Calculated properties

Within rev-vdW-DF2, tetragonal magnesium cobalt germanide (MgCoGe) (space group No. 129) (-0.75% biaxial strain in the (001) plane) is found to have an average DOS within approximately ±0.2 eV of the Fermi level of 0.581 states/eV per atom, an elastic strain energy of 0.757 meV per atom and an average in-plane stress (tensile positive) of -1.296 GPa.
Within PBEsol, a (100)-oriented monoclinic intermetallic W5Cr surface (space group No. 12) (9.3 Å film) is found to have an average DOS within approximately ±0.2 eV of the Fermi level of 0.709 states/eV per atom.
cubic intermetallic TiIrRhCd (space group No. 216) was studied in HSE06, where its average DOS within approximately ±0.2 eV of the Fermi level equals 0.107 states/eV per atom, its modulus of rigidity (Hill average) equals 87.29 GPa, its VRH Young's modulus equals 230.6 GPa, its VRH Poisson's ratio equals 0.321, its longitudinal wave velocity of the polycrystalline aggregate equals 5.161 km/s and its aggregate shear-wave velocity VS equals 2.652 km/s.
Within r2SCAN, trigonal TaWSi2C4 (space group No. 156) is found to have an average DOS within approximately ±0.2 eV of the Fermi level of 0.285 states/eV per atom.
Within PBEsol, Co3AlNi4 (space group P2/m) (on the lattice of Co3CuNi4) is found to have an average DOS within approximately ±0.2 eV of the Fermi level of 1.181 states/eV per atom, a spin polarisation near the Fermi level of -66.54 % and a largest single-site spin moment (m_max) of 1.437 μ_B.
a (110)-oriented tetragonal intermetallic HfCu2 surface (space group No. 139) (6.9 Å film) was studied in r2SCAN, where its average DOS within approximately ±0.2 eV of the Fermi level equals 0.461 states/eV per atom.
orthorhombic niobium molybdenum arsenide (NbMoAs2) (space group No. 44) was studied in LDA, where its average DOS within approximately ±0.2 eV of the Fermi level equals 0.425 states/eV per atom and its avg. Fermi velocity vF equals 4.219 10⁵ m/s.
ScRuZn5 (space group P4/mmm) (on the lattice of ScRuAl5) was studied in PBEsol, where its average DOS within approximately ±0.2 eV of the Fermi level equals 0.675 states/eV per atom, its c11 equals 112.9 GPa, its c12 equals 37.46 GPa, its c13 equals 84.33 GPa, its c33 equals 90.22 GPa and its c44 equals 55.63 GPa.
Within rVV10, monoclinic Ta2MoS5Se (space group No. 8) (+4.5% shear strain between [100] and [010]) is found to have an average DOS within approximately ±0.2 eV of the Fermi level of 0.659 states/eV per atom, an elastic strain energy of 7.952 meV per atom and a shear stress τ of 2.845 GPa.
orthorhombic lutetium nickel silicide (LuNiSi2) (space group No. 63) was studied in LDA, where its average DOS within approximately ±0.2 eV of the Fermi level equals 0.537 states/eV per atom.
Within r2SCAN, cubic perovskite SrTaO3 (space group No. 221) (+4.5% biaxial strain in the (110) plane, other dimensions held) is found to have an average DOS within approximately ±0.2 eV of the Fermi level of 0.261 states/eV per atom, an elastic strain energy of 66.11 meV per atom and an average in-plane stress (tensile positive) of 16.22 GPa.
Within r2SCAN, trigonal vanadium tantalum niobium nitride (VTaNbN3) (space group No. 156) (at 3 GPa) is found to have an average DOS within approximately ±0.2 eV of the Fermi level of 0.582 states/eV per atom.
orthorhombic intermetallic HfSn2 (space group No. 63) (-1.5% biaxial strain in the (001) plane) was studied in optPBE-vdW, where its average DOS within approximately ±0.2 eV of the Fermi level equals 0.397 states/eV per atom, its elastic strain energy equals 3.312 meV per atom and its average in-plane stress (tensile positive) equals -1.518 GPa.
tetragonal intermetallic W3Ir2Ni (space group No. 123) was studied in r2SCAN, where its average DOS within approximately ±0.2 eV of the Fermi level equals 0.618 states/eV per atom, its modulus of rigidity (Hill average) equals 164.8 GPa, its VRH Young's modulus equals 423.6 GPa, its c11 equals 655.4 GPa, its c12 equals 116.5 GPa and its c13 equals 231.5 GPa.
tetragonal intermetallic Hf4IrAu (space group No. 123) (+3% uniaxial strain along [001], other dimensions held) was studied in HSE06, where its average DOS within approximately ±0.2 eV of the Fermi level equals 0.344 states/eV per atom, its elastic strain energy equals 10.00 meV per atom and its uniaxial stress σ (positive in tension) equals 5.649 GPa.
tetragonal intermetallic Ag3Cu (space group No. 139) was studied in HSE06, where its average DOS within approximately ±0.2 eV of the Fermi level equals 0.234 states/eV per atom, its avg. Fermi velocity vF equals 14.70 10⁵ m/s, its modulus of rigidity (Hill average) equals 25.83 GPa, its VRH Young's modulus equals 71.01 GPa, its c11 equals 108.0 GPa and its c12 equals 91.72 GPa.
monoclinic intermetallic PdPtAuCu2 (space group No. 8) (at 5 GPa) was studied in HSE06, where its average DOS within approximately ±0.2 eV of the Fermi level equals 0.255 states/eV per atom.
PbCa2NP (space group P4/mmm) was studied in r2SCAN, where its average DOS within approximately ±0.2 eV of the Fermi level equals 0.224 states/eV per atom.
Within WC, Heusler Co2MnSn is found to have an average DOS within approximately ±0.2 eV of the Fermi level of 0.342 states/eV per atom, an avg. Fermi velocity vF of 5.214 10⁵ m/s, a spin polarisation near the Fermi level of 78.99 % and a largest single-site spin moment (m_max) of 3.149 μ_B. In experiments on it, the ordered moment is 4 μB (L2_1, for Mn).
Within r2SCAN, orthorhombic intermetallic Mg4Sn3 (space group No. 71) (at 2 GPa) is found to have an average DOS within approximately ±0.2 eV of the Fermi level of 0.362 states/eV per atom.
Within r2SCAN+rVV10, tetragonal Ti2PdNiZn2In2 (space group No. 115) (on the lattice of Zr2PdNiZn2In2) is found to have an average DOS within approximately ±0.2 eV of the Fermi level of 0.517 states/eV per atom.
Within rMS-RPBEl, tetragonal ruthenium nickel silicide (RuNiSi) (space group No. 129) (on the lattice of PtNiSi) is found to have an average DOS within approximately ±0.2 eV of the Fermi level of 0.690 states/eV per atom, a spin polarisation near the Fermi level of -30.13 % and a largest single-site spin moment (m_max) of 1.035 μ_B.
Within LDA, monoclinic HfZr2S3Te3 (space group No. 8) (+2.4% biaxial strain in the (001) plane) is found to have an average DOS within approximately ±0.2 eV of the Fermi level of 0.173 states/eV per atom.
tetragonal intermetallic HfZrMoNi (space group No. 99) was studied in LDA, where its average DOS within approximately ±0.2 eV of the Fermi level equals 0.892 states/eV per atom and its avg. Fermi velocity vF equals 3.353 10⁵ m/s.
Within MS-B86bl, Pt3Ni5 (space group R-3m) (at 2.5 GPa) is found to have an average DOS within approximately ±0.2 eV of the Fermi level of 0.799 states/eV per atom, a spin polarisation near the Fermi level of -56.57 % and a largest single-site spin moment (m_max) of 0.947 μ_B.
cubic intermetallic Nb3W5 (space group No. 229) was studied in AM05, where its average DOS within approximately ±0.2 eV of the Fermi level equals 0.471 states/eV per atom.
monoclinic intermetallic ZrCu2 (space group No. 11) (on the lattice of ZrGe2) was studied in HSE06, where its average DOS within approximately ±0.2 eV of the Fermi level equals 0.666 states/eV per atom.
Within PBEsol, Sr2IrRuFe2Ge4 (space group C222) is found to have an average DOS within approximately ±0.2 eV of the Fermi level of 0.798 states/eV per atom, a spin polarisation near the Fermi level of -56.40 % and a largest single-site spin moment (m_max) of 1.314 μ_B.
Within WC, YPt2Ge2 (space group P4/nmm) (at 3 GPa) is found to have an average DOS within approximately ±0.2 eV of the Fermi level of 0.520 states/eV per atom.
Within r2SCAN, cubic cesium hexafluoroiridate(IV) (Cs2IrF6) (space group No. 225) (+1% biaxial strain in the (111) plane) (remark: doubtful) is found to have an average DOS within approximately ±0.2 eV of the Fermi level of 0.913 states/eV per atom and an elastic strain energy of 0.029 meV per atom.
cubic lanthanum samarium nitride (LaSm3N4) (space group No. 221) (-2.4% uniaxial strain along [110]) was studied in r2SCAN (remark: doubtful: the average over energy may be far from the value at the Fermi level itself, and can even change the other way), where its average DOS within approximately ±0.2 eV of the Fermi level equals 0.457 states/eV per atom.
Within HSE06, cubic Ga4P3N (space group No. 221) (remark: doubtful) is found to have an average DOS within approximately ±0.2 eV of the Fermi level of 0.355 states/eV per atom.